compound; symmetry; method; remark; energy relative to the fcc structure [meV/atom]
Ag; Im-3m; LDA; doubtful: it includes the strain energy of another functional's geometry; 45.02